non-crystalline Si–Hf–Y–O (16.2 at.% Si, 11.1 at.% Hf, 7.3 at.% Y and 65.5 at.% O) / r²SCAN+rVV10 (remark: a learned potential made the glass) / amorphous limit of thermal conductivity (Cahill–Pohl) at 300 K: 0.91 W/mK / κ_min (Cahill-Pohl, high-T limit): 1.0 W/mK / longitudinal sound speed cL: 4.82 km s⁻¹ / shear wave velocity: 2.62 km s⁻¹
non-crystalline Sb2Te3 / r²SCAN+rVV10 (remark: a learned potential made the glass; its conductivities tend to be high) / amorphous limit of thermal conductivity (Cahill–Pohl) at 300 K: 0.22 W/mK / κ_min (Cahill-Pohl, high-T limit): 0.23 W/mK / longitudinal sound speed cL: 2.18 km s⁻¹ / shear wave velocity: 1.12 km s⁻¹
non-crystalline Zn–Ga–Si–In–O (27.6 at.% Zn, 7.6 at.% Ga, 5.3 at.% Si, 4 at.% In and 55.6 at.% O) / r²SCAN+rVV10 (remark: a learned potential made the glass) / amorphous limit of thermal conductivity (Cahill–Pohl) at 300 K: 0.97 W/mK / κ_min (Cahill-Pohl, high-T limit): 1.1 W/mK / longitudinal sound speed cL: 5.20 km s⁻¹ / shear wave velocity: 2.58 km s⁻¹
non-crystalline Zn–Si–W–O (18.5 at.% Zn, 11.1 at.% Si, 7.4 at.% W and 63 at.% O) / r²SCAN+rVV10 (remark: a learned potential made the glass) / amorphous limit of thermal conductivity (Cahill–Pohl) at 300 K: 0.76 W/mK / κ_min (Cahill-Pohl, high-T limit): 0.82 W/mK / longitudinal sound speed cL: 3.99 km s⁻¹ / shear wave velocity: 2.21 km s⁻¹
amorphous Hf53Al25Zr22 oxide / r²SCAN+rVV10 (remark: a learned potential made the glass) / amorphous limit of thermal conductivity (Cahill–Pohl) at 300 K: 1.0 W/mK / κ_min (Cahill-Pohl, high-T limit): 1.2 W/mK / longitudinal sound speed cL: 5.33 km s⁻¹ / shear wave velocity: 2.79 km s⁻¹
non-crystalline Zr–Bi–Pb–O (18.9 at.% Zr, 11.3 at.% Bi, 7.5 at.% Pb and 62.3 at.% O) / r²SCAN+rVV10 (remark: a learned potential made the glass) / amorphous limit of thermal conductivity (Cahill–Pohl) at 300 K: 0.60 W/mK / κ_min (Cahill-Pohl, high-T limit): 0.63 W/mK / longitudinal sound speed cL: 3.50 km s⁻¹ / shear wave velocity: 1.93 km s⁻¹
non-crystalline GeAsS (atomic ratio Ge:As:S = 9:19:72) / r²SCAN+rVV10 (remark: a learned potential made the glass; its conductivities tend to be high) / amorphous limit of thermal conductivity (Cahill–Pohl) at 300 K: 0.32 W/mK / κ_min (Cahill-Pohl, high-T limit): 0.32 W/mK / longitudinal sound speed cL: 2.51 km s⁻¹ / shear wave velocity: 1.34 km s⁻¹
non-crystalline In–Si–Ge–O (27.3 at.% In, 8.3 at.% Si, 2.3 at.% Ge and 62.1 at.% O) / r²SCAN+rVV10 (remark: a learned potential made the glass) / amorphous limit of thermal conductivity (Cahill–Pohl) at 300 K: 0.90 W/mK / κ_min (Cahill-Pohl, high-T limit): 1.0 W/mK / longitudinal sound speed cL: 4.96 km s⁻¹ / shear wave velocity: 2.51 km s⁻¹
non-crystalline PSe (atomic ratio P:Se = 11:89) / r²SCAN+rVV10 (remark: a learned potential made the glass; its conductivities tend to be high) / amorphous limit of thermal conductivity (Cahill–Pohl) at 300 K: 0.24 W/mK / κ_min (Cahill-Pohl, high-T limit): 0.24 W/mK / longitudinal sound speed cL: 2.06 km s⁻¹ / shear wave velocity: 1.10 km s⁻¹
non-crystalline Sn–Mg–Ga–O (27.3 at.% Sn, 6.8 at.% Mg, 1.8 at.% Ga and 64.1 at.% O) / r²SCAN+rVV10 (remark: a learned potential made the glass) / amorphous limit of thermal conductivity (Cahill–Pohl) at 300 K: 0.98 W/mK / κ_min (Cahill-Pohl, high-T limit): 1.1 W/mK / longitudinal sound speed cL: 5.33 km s⁻¹ / shear wave velocity: 2.71 km s⁻¹
non-crystalline Al–Zr–Mg–O (23.4 at.% Al, 10.2 at.% Zr, 5.5 at.% Mg and 60.9 at.% O) / r²SCAN+rVV10 (remark: a learned potential made the glass) / amorphous limit of thermal conductivity (Cahill–Pohl) at 300 K: 1.3 W/mK / κ_min (Cahill-Pohl, high-T limit): 1.6 W/mK / longitudinal sound speed cL: 7.00 km s⁻¹ / shear wave velocity: 3.80 km s⁻¹
non-crystalline Hf–Ti–Al–O (17 at.% Hf, 10 at.% Ti, 7.6 at.% Al and 65.4 at.% O) / r²SCAN+rVV10 (remark: a learned potential made the glass) / amorphous limit of thermal conductivity (Cahill–Pohl) at 300 K: 1.1 W/mK / κ_min (Cahill-Pohl, high-T limit): 1.2 W/mK / longitudinal sound speed cL: 5.47 km s⁻¹ / shear wave velocity: 2.85 km s⁻¹
amorphous Al86Hf14 oxide / r²SCAN+rVV10 (remark: a learned potential made the glass) / amorphous limit of thermal conductivity (Cahill–Pohl) at 300 K: 1.3 W/mK / κ_min (Cahill-Pohl, high-T limit): 1.7 W/mK / longitudinal sound speed cL: 7.02 km s⁻¹ / shear wave velocity: 3.83 km s⁻¹
non-crystalline Al–Si–Y–O (28.6 at.% Al, 6.9 at.% Si, 3.1 at.% Y and 61.4 at.% O) / r²SCAN+rVV10 (remark: a learned potential made the glass) / amorphous limit of thermal conductivity (Cahill–Pohl) at 300 K: 1.3 W/mK / κ_min (Cahill-Pohl, high-T limit): 1.7 W/mK / longitudinal sound speed cL: 7.38 km s⁻¹ / shear wave velocity: 4.00 km s⁻¹
amorphous Si51C21N15H13 at 2.253 g/cm³ / r²SCAN+rVV10 (remark: a learned potential made the glass) / amorphous limit of thermal conductivity (Cahill–Pohl) at 300 K: 1.3 W/mK / κ_min (Cahill-Pohl, high-T limit): 1.8 W/mK / longitudinal sound speed cL: 8.27 km s⁻¹ / shear wave velocity: 5.11 km s⁻¹
amorphous Ge56Ti44 oxide / r²SCAN+rVV10 (remark: a learned potential made the glass) / amorphous limit of thermal conductivity (Cahill–Pohl) at 300 K: 0.90 W/mK / κ_min (Cahill-Pohl, high-T limit): 0.99 W/mK / longitudinal sound speed cL: 4.82 km s⁻¹ / shear wave velocity: 2.66 km s⁻¹
non-crystalline B:H (60 at.% B and 40 at.% H, ρ = 1.435 g/cm³) / r²SCAN+rVV10 (remark: a learned potential made the glass) / amorphous limit of thermal conductivity (Cahill–Pohl) at 300 K: 1.6 W/mK / κ_min (Cahill-Pohl, high-T limit): 2.2 W/mK / longitudinal sound speed cL: 7.33 km s⁻¹ / shear wave velocity: 4.20 km s⁻¹
non-crystalline AsTeSe (atomic ratio As:Te:Se = 40:17:43) / r²SCAN+rVV10 (remark: a learned potential made the glass; its conductivities tend to be high) / amorphous limit of thermal conductivity (Cahill–Pohl) at 300 K: 0.25 W/mK / κ_min (Cahill-Pohl, high-T limit): 0.25 W/mK / longitudinal sound speed cL: 2.15 km s⁻¹ / shear wave velocity: 1.14 km s⁻¹
non-crystalline Al–Te–O (15.1 at.% Al, 20.8 at.% Te and 64.2 at.% O) / r²SCAN+rVV10 (remark: a learned potential made the glass) / amorphous limit of thermal conductivity (Cahill–Pohl) at 300 K: 0.73 W/mK / κ_min (Cahill-Pohl, high-T limit): 0.78 W/mK / longitudinal sound speed cL: 3.87 km s⁻¹ / shear wave velocity: 2.21 km s⁻¹
non-crystalline GeTeS (atomic ratio Ge:Te:S = 13:37:50) / r²SCAN+rVV10 (remark: a learned potential made the glass; its conductivities tend to be high) / amorphous limit of thermal conductivity (Cahill–Pohl) at 300 K: 0.27 W/mK / κ_min (Cahill-Pohl, high-T limit): 0.27 W/mK / longitudinal sound speed cL: 2.28 km s⁻¹ / shear wave velocity: 1.25 km s⁻¹
non-crystalline In–Mg–W–O (25.6 at.% In, 7.3 at.% Mg, 5.4 at.% W and 61.8 at.% O) / r²SCAN+rVV10 (remark: a learned potential made the glass) / amorphous limit of thermal conductivity (Cahill–Pohl) at 300 K: 0.86 W/mK / κ_min (Cahill-Pohl, high-T limit): 0.94 W/mK / longitudinal sound speed cL: 4.65 km s⁻¹ / shear wave velocity: 2.34 km s⁻¹
non-crystalline Si–Al–La–O (13.8 at.% Si, 13 at.% Al, 10.4 at.% La and 62.8 at.% O) / r²SCAN+rVV10 (remark: a learned potential made the glass) / amorphous limit of thermal conductivity (Cahill–Pohl) at 300 K: 0.98 W/mK / κ_min (Cahill-Pohl, high-T limit): 1.1 W/mK / longitudinal sound speed cL: 5.47 km s⁻¹ / shear wave velocity: 2.92 km s⁻¹
amorphous In8Se72Te20 / r²SCAN+rVV10 (remark: a learned potential made the glass; its conductivities tend to be high) / amorphous limit of thermal conductivity (Cahill–Pohl) at 300 K: 0.24 W/mK / κ_min (Cahill-Pohl, high-T limit): 0.24 W/mK / longitudinal sound speed cL: 2.12 km s⁻¹ / shear wave velocity: 1.12 km s⁻¹
non-crystalline In–W–Sn–Zn–O (17.5 at.% In, 6.8 at.% W, 6.4 at.% Sn, 5 at.% Zn and 64.3 at.% O) / r²SCAN+rVV10 (remark: a learned potential made the glass) / amorphous limit of thermal conductivity (Cahill–Pohl) at 300 K: 0.84 W/mK / κ_min (Cahill-Pohl, high-T limit): 0.92 W/mK / longitudinal sound speed cL: 4.58 km s⁻¹ / shear wave velocity: 2.32 km s⁻¹
non-crystalline GeTeSe (atomic ratio Ge:Te:Se = 23:44:33) / r²SCAN+rVV10 (remark: a learned potential made the glass; its conductivities tend to be high) / amorphous limit of thermal conductivity (Cahill–Pohl) at 300 K: 0.24 W/mK / κ_min (Cahill-Pohl, high-T limit): 0.24 W/mK / longitudinal sound speed cL: 2.16 km s⁻¹ / shear wave velocity: 1.19 km s⁻¹
non-crystalline GeSbTe (atomic ratio Ge:Sb:Te = 25:20:55) / r²SCAN+rVV10 (remark: a learned potential made the glass; its conductivities tend to be high) / amorphous limit of thermal conductivity (Cahill–Pohl) at 300 K: 0.26 W/mK / κ_min (Cahill-Pohl, high-T limit): 0.26 W/mK / longitudinal sound speed cL: 2.35 km s⁻¹ / shear wave velocity: 1.26 km s⁻¹
non-crystalline In–Ge–Sn–Zn–O (17.4 at.% In, 8.3 at.% Ge, 7.2 at.% Sn, 4.9 at.% Zn and 62.1 at.% O) / r²SCAN+rVV10 (remark: a learned potential made the glass) / amorphous limit of thermal conductivity (Cahill–Pohl) at 300 K: 0.92 W/mK / κ_min (Cahill-Pohl, high-T limit): 1.0 W/mK / longitudinal sound speed cL: 4.94 km s⁻¹ / shear wave velocity: 2.51 km s⁻¹
non-crystalline Si–Al–Ti–O (20.5 at.% Si, 11.6 at.% Al, 3.2 at.% Ti and 64.7 at.% O) / r²SCAN+rVV10 (remark: a learned potential made the glass) / amorphous limit of thermal conductivity (Cahill–Pohl) at 300 K: 1.1 W/mK / κ_min (Cahill-Pohl, high-T limit): 1.3 W/mK / longitudinal sound speed cL: 6.06 km s⁻¹ / shear wave velocity: 3.54 km s⁻¹
amorphous C64Si36 at 2.861 g/cm³ / r²SCAN+rVV10 (remark: a learned potential made the glass) / amorphous limit of thermal conductivity (Cahill–Pohl) at 300 K: 1.7 W/mK / κ_min (Cahill-Pohl, high-T limit): 2.8 W/mK / longitudinal sound speed cL: 10.9 km s⁻¹ / shear wave velocity: 6.55 km s⁻¹
non-crystalline Si–Ba–O (25.1 at.% Si, 12.4 at.% Ba and 62.5 at.% O) / r²SCAN+rVV10 (remark: a learned potential made the glass) / amorphous limit of thermal conductivity (Cahill–Pohl) at 300 K: 0.79 W/mK / κ_min (Cahill-Pohl, high-T limit): 0.86 W/mK / longitudinal sound speed cL: 4.50 km s⁻¹ / shear wave velocity: 2.49 km s⁻¹
non-crystalline In–Sn–Ga–Al–O (18.3 at.% In, 9.5 at.% Sn, 6.9 at.% Ga, 3.4 at.% Al and 61.9 at.% O) / r²SCAN+rVV10 (remark: a learned potential made the glass) / amorphous limit of thermal conductivity (Cahill–Pohl) at 300 K: 0.93 W/mK / κ_min (Cahill-Pohl, high-T limit): 1.0 W/mK / longitudinal sound speed cL: 5.01 km s⁻¹ / shear wave velocity: 2.56 km s⁻¹
non-crystalline Hf–Zr–Al–Si–O–N (26.6 at.% Hf, 6.6 at.% Zr, 3.9 at.% Al, 2 at.% Si, 30.5 at.% O and 30.5 at.% N) / r²SCAN+rVV10 (remark: a learned potential made the glass) / amorphous limit of thermal conductivity (Cahill–Pohl) at 300 K: 0.96 W/mK / κ_min (Cahill-Pohl, high-T limit): 1.1 W/mK / longitudinal sound speed cL: 5.16 km s⁻¹ / shear wave velocity: 2.71 km s⁻¹